Calculated properties

Within r2SCAN, Ca2RhIr3 (space group R-3m) is found to have an intraband plasma frequency of 3.89 eV, an RMS Fermi velocity of 3.87 ×10⁵ m/s, a ρ$_{0λ}$ product of 14.5 ×10⁻¹⁶ Ω m², a minimum plasma frequency of 3.39 eV, a largest principal plasma frequency of 4.12 eV and a resistivity scaling figure of merit ρλ for the best axis of 13.1 ×10⁻¹⁶ Ω m².

francium cesium potassium bromide (Fr$_2$CsK$_3$Br$_6$) (space group No. 12) was studied in PET-MAD-S 1.6 (machine-learned potential), where its formation enthalpy equals -2.0 eV per atom.

A neutral Se-site vacancy in MnSeO$_4$ (space group No. 62) (in the selenium-rich limit) was studied in r2SCAN+U, where its unrelaxed E$_{form}$ equals 11.34 eV and its ΔM$_{tot}$ equals 0.0 μ_B.

Within HSE06 with spin–orbit coupling, hole transport in tolovkite (IrSbS) is found to have a thermoelectric power (TEP) at 300 K with doping of 1e+18 per cubic centimetre of 541 μV K⁻¹, a thermoelectric power (TEP) at 300 K with doping of 1e+19 per cubic centimetre of 345 μV K⁻¹, a thermoelectric power (TEP) at 300 K with doping of 1e+20 per cubic centimetre of 164 μV K⁻¹ and a thermoelectric power (TEP) at 300 K with doping of 1e+21 per cubic centimetre of 47 μV K⁻¹.

Within HISS+SOC, calcium lutetium oxide (Ca$_2$Lu$_2$O$_5$) (space group No. 123) (remark: doubtful: the cell is unstable against strain in DFT) is found to have a stiffness matrix element C11 of 161.5 GPa, a stiffness matrix element C12 of 175.5 GPa, a stiffness matrix element C13 of 67.54 GPa, a stiffness matrix element C33 of 153.2 GPa and a stiffness matrix element C44 of 17.62 GPa.

cadmium tantalum nitride (Cd$_2$TaN$_3$) (space group No. 12) was studied in r2SCAN (remark: doubtful), where its hole effective mass (harmonic mean over directions) equals 0.594 m0.

Within vdW-DF2, intermetallic Ti$_2$PdNi$_3$Al$_2$ (space group No. 156) (under uniaxial strain of +2% in the [1$\bar{1}$00] direction) is found to have a calculated band gap E$_g$ of 0.0 eV.

LiSrTiF6 (space group Cc) was studied in r2SCAN+U, where its volume equals 14 Å³ per atom.